| formula | space group | system | method | remark | result |
|---|---|---|---|---|---|
| BaPtSb | P63/mmc, #194 | - | r2SCAN+rVV10 | - | magnitude of CQ(Sb) 212 MHz; highest zero-field quadrupole resonance frequency of the Sb nuclei 63.7 MHz |
| MgCoFe2Ti3(PO4)6 | P1, #1 | - | r2SCAN+U | - | ΔE to next VB (same spin) 0.24 eV; magnitude of the VBM offset between spin channels 2.27 eV |
| MnAlSi | P4/nmm | - | r2SCAN | - | mean atomic volume 13.9 A^3/atom |
| La2Cu2O2TeS | P4mm, #99 | Mn_Cu | r2SCAN with HSE06 band edges | - | number of unpaired spins in charge state +1 5; number of unpaired spins in charge state 0 4; number of unpaired spins in charge state -1 3 |
| PdN2F14 | I4/m | +1.5% biaxial strain in the (001) plane | rev-vdW-DF2 | - | mean atomic volume 13.2 A^3/atom |
| hexagonal VSi2 | - | +2% biaxial strain parallel to (11-20) | PBEsol | without LO-TO splitting | ω_max(Γ) 398 cm-1 |
| Ba2SnTe2Se2 | P21/m, #11 | (010) surface plane, outermost layer Se, subsurface Ba2SnTe2, from the bulk band edges | r2SCAN+rVV10 | - | surface ionisation energy 5.35 eV |
| glassy hafnium silicon zirconium oxynitride (Hf0.77Si0.15Zr0.08O0.959N0.694) | - | - | r2SCAN+rVV10 | a learned potential made the glass | harmonic specific heat at 100 K 0.118 J/(g K); harmonic specific heat at 150 K 0.172 J/(g K); harmonic specific heat at 200 K 0.217 J/(g K); harmonic specific heat at 250 K 0.251 J/(g K); harmonic specific heat at 300 K 0.277 J/(g K); harmonic specific heat at 400 K 0.312 J/(g K) |
| Cs4Sb2O5 | Cm, #8 | - | HSE06 | - | calculated direct band gap 3.80 eV |
| MgV2O6 | C2/m, #12 | - | r2SCAN | - | bulk modulus B 40 GPa |
| CsNdMgTe3 | Cmcm, #63 | - | r2SCAN+rVV10 | - | mean atomic volume 38.6 A^3/atom |
| Al2GeS | I-42d, #122 | - | HSE06 | - | calculated direct band gap 2.14 eV |